Calculated properties

- SrMn2P2 in No. 139: r2SCAN+rVV10 V/N 19.5 Å³ per atom
- ZrS in P63/mmc: r2SCAN bare plasma frequency ωpl 3.73 eV, RMS Fermi velocity 4.55 ×10⁵ m/s, bulk resistivity × electron mean free path 20.2 ×10⁻¹⁶ Ω m², minimum plasma frequency 3.69 eV, ωp,max 3.75 eV, resistivity × MFP along the best axis 19.7 ×10⁻¹⁶ Ω m²
- CaSF in No. 64: r2SCAN root-mean-square displacement of fluorine atoms along a at 298 K 0.104 angstrom, rms vibrational amplitude of F in the b direction at 298 K 0.102 angstrom, u_rms of F along c at 298 K 0.104 angstrom
- NbCoGa5 in P4/mmm: r2SCAN mean Bader charge on niobium atoms 0.83 e, mean Bader charge on cobalt atoms -0.55 e, mean Bader charge on gallium atoms -0.06 e
- V4W5 in No. 139: PET-OMat-S (machine-learned potential) bulk modulus K 240 GPa
- Ag2Ta4O11 in No. 167, silver-on-tantalum antisite defect (Ag_Ta), Wyckoff position 6b at (0, 0, 0): r2SCAN with HSE06 band edges (-3/-4) defect level above the top of the valence band 2.13 eV, (-3/-4) defect level below the bottom of the conduction band 2.00 eV
- R-3m KTbS2(0001) on Cmcm Ta3N5(001): r2SCAN+rVV10 with HSE06 band edges (remark: 4f levels left out) valence band offset of the film with respect to the substrate 0.360 eV, conduction band offset of the film with respect to the substrate 1.26 eV
- AuAg2S2 in No. 139: rev-vdW-DF2 V/N 20.4 Å³ per atom